PBE run on LaThNi2Cu2 [Imm2], (011) facet finished: N adsorption energy (PBE) = -1.16 eV